Calculated properties

Crystal & Space group & System & Functional & Result \\
\hline
ordered CaZr0.25Ti0.75SiO5 (11-2) surface & P-1 & terminated by 4 O, with 4 O and Ca4ZrTi3Si4O4 beneath, from the bulk band edges & r2SCAN & conduction band minimum below the vacuum level 3.8 eV \\
Al2SiSe & I-42d & - & r²SCAN shifted to the HSE06 gap & calculated offset of the absorption onset above the band gap 0.67 eV; photon energy hν at the 10 per micron onset of direct absorption 2.81 eV; direct absorption coefficient at 589 nm 0.050 per μm; ideal solar cell efficiency for a 0.5 μm thick absorber with direct absorption only 10.0 % \\
C4H5N2SCl & Cmcm & - & HSE06 & calculated Eg^dir 2.95 eV; calculated band-gap energy (incl. SOC) 2.95 eV \\
SrMg4In15 & P4/mmm & - & r2SCAN & reflectivity for light of wavelength 450 nm 86 %; reflectivity for light of wavelength 550 nm 88 %; reflectivity for light of wavelength 633 nm 88 %; reflectivity for light of wavelength 650 nm 89 % \\